First-principles data

r2SCAN+rVV10 gives hafnium chloronitride in P3m1 a net moment m per formula unit of 0.00 μ_B.

r2SCAN gives Ca2PdGa3 in Cm a magnetic moment per formula unit of 0.00 μB.

r2SCAN gives AcS in Fm-3m a total magnetic moment of 0.00 μB per formula unit.

r2SCAN+rVV10 gives Gd2MoO6 in C2/c (remark: the magnetic order is undecided) a total spin moment of 0.00 μB per formula unit.

r2SCAN predicts that B2Cd4HgO10Pb in Pnma has a net moment per formula unit of 0.00 μB.

r2SCAN+U+rVV10 predicts that Fe5Na4O10 in P-1 (remark: the magnetic order is undecided) has a total spin moment of 0.00 μB/formula unit.

HSE06 gives MnFe2Pt in I4/mmm (remark: not the ground state) a magnetic moment per formula unit of 10.32 μB.

r2SCAN predicts that Nb5Te4 in I4/m has a magnetic moment of 0.00 μB/formula unit.